Crystal, Symmetry, System, Method, Remark, Result
Zn6PdCa12, Im-3, -, r2SCAN meta-GGA, -, mean Bader atomic volume of calcium 19.2 Å³; mean Bader atomic volume of palladium 79.0 Å³; mean Bader atomic volume of zinc 42.0 Å³
LaYMnRh2, Pmmn, 2 + 2 superlattice, DFT (PBEsol), -, magnetic moment per atom 0.73 Bohr magnetons per atom
Ba2InO3F, P4/nmm, "O vacancy, site 4f at 0.75 0.25 0.26, in the growth that favours it most", r2SCAN with HSE06 band edges, further charges may be stable, defect formation energy of the +2 charge state for EF at the valence band edge -2.78 eV; defect formation energy of the +1 charge state for EF at the valence band edge -0.92 eV; defect formation energy of the 0 charge state for EF at the valence band edge 1.13 eV
CdClF, P4/nmm, -, r2SCAN+D4, -, bulk modulus K 42 GPa
"P63/mmc Nb2AlC(0001) on P-31m SrSb2O6(10-11), fit 3", -, -, r2SCAN+rVV10, -, minimum distance across the interface d_min 2.01 Å; interface dipole 0.0322 eV
Na6InSn2, R-3m, -, r2SCAN meta-GGA, -, reflectance (λ = 450 nm) 57 %; reflectance (λ = 550 nm) 45 %; reflectance (λ = 633 nm) 43 %; reflectance (λ = 650 nm) 43 %
W4CrSc, Cm, at 1.5 gigapascals, HSE06 hybrid DFT, -, calculated E_gap 0.00 eV
Tb4Fe2Ni2C4H, P4_2/mmc, -, r2SCAN meta-GGA, -, maximum spin polarization of the current over all directions 0.00 %; maximal altermagnetic spin-splitting energy 0.00 eV; avg. altermagnetic splitting ΔE_avg 0.000 eV; energy of the lowest non-altermagnetic order relative to the lowest altermagnetic order -25.0 meV per magnetic atom